First-principles data

When orthorhombic Y4ZnAl3 (Imm2) is calculated with r2SCAN meta-GGA, the total spin moment is 1.15 μB/formula unit.

When orthorhombic Cs2Rh2PtGe3 (Cmcm) is calculated with DFT (PBEsol), the magnetic moment per formula unit is 0.00 μB.

We ran HSE06 hybrid DFT on monoclinic NdSbO4 (P21/c) (remark: 4f moments left out) and found that its total spin moment per formula unit is 0.00 μB.

We ran DFT (PBE) on tetragonal Ni9B2Si4 (I-42m) and found that its magnetic moment is 0.00 μB/formula unit.

We ran r2SCAN meta-GGA on Ce3Rh4Si4 (Immm) and found that its net moment m per formula unit is 2.4 Bohr magnetons.

When cubic Co3InN (Pm-3m) is calculated with r2SCAN meta-GGA, the total magnetic moment per formula unit is 3.29 μB.

When NiWO4 (P21/c) is calculated with DFT (PBEsol) (remark: other calculations of this phase find no net moment), the total magnetic moment is 1.96 μB per formula unit.

We ran HISS on tetragonal Co2B (I4/mmm) (remark: another spin order may be lower) and found that its total magnetic moment is 4.12 μB/formula unit.

We ran r2SCAN meta-GGA on tetragonal Mn3AsTe4 (I-42m) (remark: not the ground state) and found that its total spin moment is 14.0 μB/formula unit.

We ran revPBE on rhombohedral BaNi2P2O8 (R-3) and found that its net magnetic moment is 0.00 μB per formula unit.

We ran r2SCAN meta-GGA on tetragonal Ti4H3 (P42/mmc) and found that its net moment is 0.00 μB/formula unit.

When orthorhombic V2SSe3 (Pmm2) is calculated with SOGGA (remark: another spin order may be lower), the total spin moment is 1.73 μB/formula unit.

We ran r2SCAN meta-GGA on FeNi (Cm) and found that its magnetic moment is 3.6 μB per formula unit.

We ran rSCAN on LiNd2AgBi4 (P-4m2) (remark: another spin order may be lower) and found that its net magnetic moment is 6.56 μB/formula unit.

We ran r2SCAN meta-GGA on LaFeAl3 (Pm-3m) and found that its total magnetic moment per formula unit is 0.00 μB.

When orthorhombic K2CoC2O6 (Fdd2) is calculated with r2SCAN meta-GGA (remark: another spin order may be lower), the net moment per formula unit is 3.00 μB.

We ran r2SCAN+U on orthorhombic Ba2ZnNiO5 (Pmc21) and found that its total spin moment is 0.00 μB per formula unit.

We ran r2SCAN meta-GGA on Y6Co2Au (Immm) and found that its total magnetic moment is 0.00 μB per formula unit.

When Fe4CoGa (P4/mmm) is calculated with r2SCAN meta-GGA, the net moment is 12.2 μB/formula unit.

When monoclinic FeCoSi2 (P21) is calculated with DFT (PBE), the net magnetic moment is 1.00 μB per formula unit.

We ran r2SCAN meta-GGA on cubic MnV2O4 (Fd-3m) and found that its magnetic moment per formula unit is 1.00 μB.

We ran mBJ on Sr2TiMnO6 (Fm-3m) (remark: other calculations of this phase find no net moment) and found that its magnetic moment is 3.0 μB per formula unit.

When trigonal VSeTe (P3m1) is calculated with optB88-vdW, the magnetic moment is 1.03 μB/formula unit.

When Co5S8 (F-43m) is calculated with r2SCAN meta-GGA, the magnetic moment is 1.21 μB per formula unit.

When rhombohedral CsNaAu2 (R-3m) is calculated with r2SCAN+rVV10, the magnetic moment is 0.00 μB/formula unit.

We ran r2SCAN meta-GGA on cubic Ba4InNb3O12 (Im-3m) and found that its total magnetic moment is 2.0 μB per formula unit.

When monoclinic CoNi3Fe2 (P2/m) is calculated with HSE06 hybrid DFT (remark: doubtful: the cell isn't fully relaxed; another spin order may be lower), the net magnetic moment is 10.62 μB per formula unit.

We ran r2SCANh on Sr24NbW7O48 (P-1) (remark: the magnetic order is undecided) and found that its total magnetic moment is 1.00 μB per formula unit.

We ran DFT (PBE) on monoclinic Ca2VBr2Cl4 (C2/m) and found that its total magnetic moment is 3.00 μB per formula unit.

When CuGe3Se4 (R-3m) is calculated with r2SCAN+rVV10, the total magnetic moment per formula unit is 0.00 μB.

We ran r2SCAN meta-GGA on Fe3Co3Ni2 (P4mm) and found that its total magnetic moment is 15.57 μB/formula unit.

When hexagonal Ti3AsSe3 (P63/m) is calculated with r2SCAN meta-GGA, the total spin moment is 0.89 μB per formula unit.